{"formula": "Hf4SSe3Te4", "sg": "Pm", "case": "S_Te[0] (site 4 of 4), cell size N_atoms = 24", "xc": "PBE0+SOC", "calculated widest gap in the density of states around EF [eV]": 0.645, "calculated energy separation between the highest filled and lowest empty states [eV]": 0.645}
{"formula": "Sc2PbZrO6", "sg": "R3", "case": "V_Sc[0] (site 2 of 2), cell size N_atoms = 70", "xc": "PBEsol", "calculated widest gap in the density of states around EF [eV]": 2.151, "calculated energy separation between the highest filled and lowest empty states [eV]": 0.261}
{"formula": "GeS2", "sg": "I-42d", "case": "Rh_Ge, 1-in-10 replacement", "xc": "r2SCAN0", "remark": "doubtful", "calculated widest gap in the density of states around EF [eV]": 1.327, "experiment": "undoped GeS2 (phase not stated): band gap 3.4 eV"}
{"formula": "Zr3SSe5", "sg": "P3m1", "case": "Sn substituting for Zr (site 1 of 3), 1 in 12", "xc": "DD-r2SCANH", "remark": "doubtful", "calculated widest gap in the density of states around EF [eV]": 0.371, "calculated energy separation between the highest filled and lowest empty states [eV]": 0.371}
{"formula": "Sb6Se2Te7", "sg": "Cm", "case": "Te_Se[0] (6-fold site), cell size N_atoms = 45", "xc": "M05-2X", "calculated widest gap in the density of states around EF [eV]": 2.532, "calculated energy separation between the highest filled and lowest empty states [eV]": 2.532}
{"formula": "ordered Si0.5Ge0.5", "sg": "P1", "case": "Si_Ge[0] (site 4 of 7), cell size N_atoms = 28", "xc": "HSE06", "calculated widest gap in the density of states around EF [eV]": 1.081, "calculated energy separation between the highest filled and lowest empty states [eV]": 1.081, "experiment": "Si0.5Ge0.5 (alloy, amorphous): optical gap 1.43 eV (film, hydrogenated a-Si,Ge:H, about 50 at.% Ge, magnetron sputtered, Tauc plot)"}
{"formula": "Cd2B2O5", "sg": "P-1", "case": "Zn_Cd (site 2 of 2), 1-in-8 replacement", "xc": "CAM-B3LYP", "calculated widest gap in the density of states around EF [eV]": 7.666, "calculated energy separation between the highest filled and lowest empty states [eV]": 7.666}
{"formula": "CaSn2S4", "sg": "Ama2", "case": "Bi_Sn (4-fold site), doped with 12.5% bismuth", "xc": "PBEsol", "calculated widest gap in the density of states around EF [eV]": 1.029, "calculated energy separation between the highest filled and lowest empty states [eV]": 0.000}